Calculated properties

1. La$_3$Zn$_2$Si$_3$ in Cmcm, No. 63: r2SCAN color coordinate L* 74, CIELAB a* 0.00, b* (CIELAB color) 2, CIE 1976 a,b chroma 2
2. Ti$_3$WMn$_2$ in P4/mmm, No. 123: r2SCAN color coordinate L* 76, CIELAB a* -1, b* (CIELAB color) 5, CIE 1976 a,b chroma 5